Calculated properties

| Formula | Space group | System | Functional | Remark | Result |
|---|---|---|---|---|---|
| Np3LiNa2Se6 | C2/m | - | hybrid DFT (HSE06) | - | computed energy gap 1.28 eV |
| C20H20Cl2CoN4O10 | P-1 | - | r2SCAN+rVV10 | - | modulus of the chlorine nuclear quadrupole coupling e²Qq/h 2.72 MHz; highest Cl NQR frequency 1.37 MHz |
| Mn2Tl2Cl7 | C2/m | - | r2SCAN+U+rVV10 | - | energy separation to the next valence band of the same spin 0.58 eV |
| RuEr3C4 | Immm | - | DFT (r2SCAN) | 4f moments left out | magnetic moment 0.00 μ_B/atom |
| Li3MgMo2Pd18 | I4mm | - | SevenNet-0 (machine-learned potential) | - | lowest zone-centre optic mode frequency (negative when imaginary) 31.93 cm-1 |
| layered monoclinic germanium disulfide | - | H at an interstitial site (H_i) | hybrid DFT (HSE06) | - | charge-state transition level (−1/+1) referenced to the VBM 2.27 eV; charge-state transition level (−1/+1) under the CBM 1.20 eV |
| dimolybdenum carbide (010) on a hafnium triselenide (001) substrate | - | - | r2SCAN+rVV10 with HSE06 band edges | this method failed a lab check: a barrier's change between two metals on one substrate | n-type SBH 0.0296 eV; p-type SBH 0.797 eV |
| HfScCu | I4mm | - | PET-MAD-S 1.6 (machine-learned potential) | - | lowest zone-centre optic mode frequency (negative when imaginary) 130.3 cm-1 |
| InAg3La3 | C2/m | - | DFT (r2SCAN) | - | average QTAIM charge of La 1.30 e; average QTAIM charge of Ag -1.12 e; average QTAIM charge of In -0.53 e |
| Al5Ag5LaBa | Pmmm | - | DFT (r2SCAN) | - | ε″ (interband, 0.5 eV) 37; ε″ (interband, 0.75 eV) 22; ε″ (interband, 1 eV) 15; ε″ (interband, 1.25 eV) 18; ε″ (interband, 1.5 eV) 25; ε″ (interband, 2 eV) 22 |
| PdRu2W | P4/mmm | - | DFT (PBEsol) | - | lowest zone-centre optic mode frequency (negative when imaginary) 52.91 cm-1; 300 K lattice-scattering resistivity in the basal plane 10.71 micro-ohm cm; c-axis resistivity due to electron-phonon scattering at 300 K 12.32 micro-ohm cm; λ_ep 0.337; electron MFP at 300 K 10.16 nm |
| Bi2NdLi3(0001) surface | P-3m1 | a half-occupied layer of Li termination above Li and Bi | DFT (r2SCAN) | - | surface energy per unit area 0.46 J m⁻² |